Simulation summary

Li2InGaSe4 [I-4] | r2SCAN+rVV10 | cell volume (16 atoms): 390.4 Å³
Mg₂CdZn₂Te₅ (magnesium cadmium zinc telluride) [Imm2, No. 44] | GGA-PBEsol | cell volume (20 atoms): 625.1 Å³
Al₃AsSb₂ [P3m1, No. 156] | BLYP+D3 | cell volume V (12 atoms): 342.0 Å³
SrPtAs2 [Cmcm] | r2SCAN+rVV10 | unit cell volume: 369.0 Å³ | number of formula units Z: 4
CoAl3 [P63/mmc] | MEAM (force field) | cell volume V: 116.0 Å³ | number of formula units Z: 2
intermetallic La₂Pd₂ZnSn [Pmc2₁, No. 26] | HSEsol | volume of the unit cell: 268.1 Å³ | number of formula units Z: 2
PbSn₅Se₂S₄ [C2, No. 5] | GGA-PBEsol | unit-cell volume (Z = 2): 596.5 Å³
intermetallic SrNiIn₄ [Cmcm, No. 63] | r2SCAN+rVV10 | volume of the unit cell: 553.6 Å³ | number of formula units Z: 4